Simulation summary

Formula, System, Functional, Remark, Formation energy E_f [eV]
HfS2Te2Zr, "neutral V_Te defect in a sheet, 36-atom cell, from the pure elements", hybrid DFT (HSE06), doubtful: it includes the strain energy of another functional's geometry, 2.19